First-principles data

Task: estimate the hybrid DFT (HSE06) result for the (Cᵢ–Zn(Si)) defect complex in diamond cubic Si (#227) (remark: Zn_Si–C_i(+1) can rearrange into a lower defect; Zn_Si–C_i(+1) has rearranged away from the named sites; the host may rearrange around Zn_Si–C_i(+1); Zn_Si–C_i can rearrange into a lower defect; shallow levels aren't counted).
Answer: highest stable charge state q_max 1 e

Task: estimate the hybrid DFT (HSE06) result for the (Zn(Ga)–Zn(Ga)) defect complex in zincblende GaAs (remark: shallow levels aren't counted).
Answer: highest stable charge state q_max -1 e and lowest stable charge state q_min -2 e

Q: What does hybrid DFT (HSE06) give for the (Va(W)–N(Se)) defect complex in 2H-WSe₂ (remark: N_Se–v_W(0) is lower with its parts further apart; shallow levels aren't counted)?
A: The highest stable charge state q_max is 0 e.

Task: estimate the hybrid DFT (HSE06) result for N on O's site next to a vacancy of O in rutile SnO2 (P42/mnm) (remark: N_O–v_O(+6) may not be converged; the host may rearrange around N_O–v_O(+6); shallow levels aren't counted).
Answer: highest stable charge state q_max 6 e

Task: estimate the hybrid DFT (HSE06) result for the (Ti(Si)–F(C)) defect complex in 4H-SiC (remark: shallow levels aren't counted).
Answer: highest stable charge state q_max 3 e and lowest stable charge state q_min -1 e

Q: What does hybrid DFT (HSE06) give for the (Mg(Hf)–Al(Hf)) defect complex in m-HfO₂ (remark: the host may rearrange around Al_Hf–Mg_Hf(0); shallow levels aren't counted)?
A: The highest stable charge state q_max is 0 e.

Task: estimate the hybrid DFT (HSE06) result for Cu on Zn's site next to S on O's site in wurtzite ZnO (P63mc) (remark: Cu_Zn–S_O(+4) may not be converged; Cu_Zn–S_O can rearrange into a lower defect; shallow levels aren't counted).
Answer: highest stable charge state q_max 4 e

Q: What does hybrid DFT (HSE06) give for the (Sn(C)–B(C)) defect complex in C (#227) (remark: shallow levels aren't counted)?
A: The highest stable charge state q_max is 1 e and the lowest stable charge state q_min is -1 e.

Q: What does hybrid DFT (HSE06) give for the (Fᵢ–Va(In)) defect complex in cubic In₂O₃ (remark: v_In–F_i(0) can rearrange into a lower defect; the host may rearrange around v_In–F_i(0); v_In–F_i can rearrange into a lower defect; shallow levels aren't counted)?
A: The highest stable charge state q_max is 0 e.

Q: What does hybrid DFT (HSE06) give for interstitial H in α-Al2O3 (R-3c) (remark: shallow levels aren't counted)?
A: The highest stable charge state q_max is 1 e and the lowest stable charge state q_min is -1 e.

Q: What does hybrid DFT (HSE06) give for the (Si(Al)–Be(Al)) defect complex in 2H-AlN (remark: shallow levels aren't counted)?
A: The highest stable charge state q_max is 1 e and the lowest stable charge state q_min is 0 e.

Q: What does hybrid DFT (HSE06) give for O on S's site next to a vacancy of W in 2H-WS2 (P63/mmc) (remark: shallow levels aren't counted)?
A: The highest stable charge state q_max is 0 e.